DFT results

Nb2Se3 (P3m1); r2SCAN+rVV10; average partial charge on niobium by Bader partitioning 1.33 e; average partial charge on selenium by Bader partitioning -0.89 e
Bi2FeTiO6 (P21/c); r2SCAN+U; average partial charge on bismuth by Bader partitioning 1.97 e; average partial charge on iron by Bader partitioning 1.47 e; average partial charge on titanium by Bader partitioning 2.36 e; average partial charge on oxygen by Bader partitioning -1.29 e
hexagonal LaNi2Zn3 (P6/mmm); r²SCAN; average partial charge on lanthanum by Bader partitioning 1.38 e; average partial charge on nickel by Bader partitioning -0.49 e; average partial charge on zinc by Bader partitioning -0.13 e
trigonal Li6MgPb2 (P-3m1); r²SCAN; average partial charge on lithium by Bader partitioning 0.84 e; average partial charge on magnesium by Bader partitioning 1.10 e; average partial charge on lead by Bader partitioning -3.08 e
monoclinic MnO6PtSb (C2/c); r2SCAN+U; average partial charge on manganese by Bader partitioning 1.90 e; average partial charge on platinum by Bader partitioning 1.66 e; average partial charge on antimony by Bader partitioning 3.03 e; average partial charge on oxygen by Bader partitioning -1.10 e
orthorhombic CaLa3Pt2 (Pmc21); r²SCAN; average partial charge on calcium by Bader partitioning 1.27 e; average partial charge on lanthanum by Bader partitioning 1.17 e; average partial charge on platinum by Bader partitioning -2.39 e
hexagonal Ga3Ni2Ti3 (P-62m); r²SCAN; average partial charge on titanium by Bader partitioning 1.35 e; average partial charge on nickel by Bader partitioning -1.23 e; average partial charge on gallium by Bader partitioning -0.53 e
tetragonal In2KRbTe4 (I422); r2SCAN+rVV10; average partial charge on rubidium by Bader partitioning 0.77 e; average partial charge on potassium by Bader partitioning 0.81 e; average partial charge on indium by Bader partitioning 0.83 e; average partial charge on tellurium by Bader partitioning -0.81 e